crystal	space group	functional	result
AgCu5Sc4	Amm2, No. 38	MACE-MPA-0 (machine-learned potential)	unit-cell volume 333.8 Å³; number of atoms in the cell 20
PbS	R3m, No. 160	r²SCAN	unit-cell volume (hexagonal axes, 30 atoms) 964.7 Å³